Simulation summary

[r2SCAN+rVV10] CaPb (No. 123): volume of the conventional unit cell (2 atoms) = 57.76 Å³
[PET-OMat-S+D3(BJ) (machine-learned potential)] Sc5GaN6 (No. 123): unit cell volume (Z = 1) = 132.1 Å³, volume per atom = 11.01 Å³
[SOGGA11] TiRhAs (No. 216): conventional cell volume = 204.7 Å³, number of atoms in the cell = 12
[r²SCAN] La4RuIr (No. 65): unit cell volume = 394.7 Å³, number of atoms in the cell = 12
[SevenNet-0 (machine-learned potential)] In2Ga5P5Sb2 (No. 160): unit cell volume (hexagonal axes, 42 atoms) = 1043 Å³
[PET-MAD-S 1.6 (machine-learned potential)] Ni2AgSn (No. 225): volume of the conventional unit cell = 232.3 Å³, number of formula units Z = 4
[GGA-PBEsol] LiCaGaAs2 (No. 156): unit cell volume (5 atoms) = 105.1 Å³, volume per atom = 21.01 Å³
[r²SCAN] NaZnN (No. 198): cell volume V = 157.6 Å³, number of atoms in the cell = 12
[HSE] CsCuO (No. 139): cell volume V (24 atoms) = 600.3 Å³
[r²SCAN] KGaSnO4 (No. 59): unit cell volume = 413.8 Å³, number of formula units Z = 4, volume per atom = 14.78 Å³
[GGA-PBEsol] InGa3P2As2 (No. 6): volume of the conventional unit cell = 180.9 Å³, number of formula units Z = 1
[GGA-PBEsol] Ti3Au2In (P4/mmm): volume of the unit cell (Z = 1) = 102.1 Å³
[r²SCAN] Mn2Co (No. 164): conventional cell volume (Z = 1) = 37.38 Å³
[r²SCAN] Ti4CuSi4 (C2/m): unit cell volume (Z = 2) = 260.6 Å³
[GGA-PBEsol] Sr4PbTeSe4 (No. 87): volume of the unit cell = 614.4 Å³, number of formula units Z = 2
[HSE] Li2ZnSnS2Se2 (No. 5): unit cell volume (Z = 2) = 365.4 Å³
[r²SCAN] Li2Pb3PaS6 (No. 12): unit cell volume = 576.7 Å³, number of formula units Z = 2, volume per atom = 24.03 Å³
[r²SCAN] FeSiB (No. 12): volume of the conventional unit cell = 119.9 Å³, number of formula units Z = 4
[r2SCAN+rVV10] SrPb2SnTeSe2S (Pmmm): volume of the conventional unit cell = 237.8 Å³, number of formula units Z = 1
[GFN1-xTB (tight binding)] In3GaP4 (R3m): conventional cell volume (hexagonal axes) = 607.7 Å³, number of formula units Z = 3, volume per atom = 25.32 Å³
[MS-B86bl] Zr2AgAl (No. 47): volume of the conventional unit cell (Z = 1) = 77.97 Å³, volume per atom = 19.49 Å³
[r2SCAN-L] K2NaBi (No. 194): unit-cell volume (8 atoms) = 314.0 Å³
[r2SCAN+D4] InF3 (R-3c): volume of the conventional unit cell (hexagonal axes) = 344.9 Å³, number of formula units Z = 6
[r²SCAN] Nb6GaPt (No. 200): cell volume V = 137.8 Å³, number of atoms in the cell = 8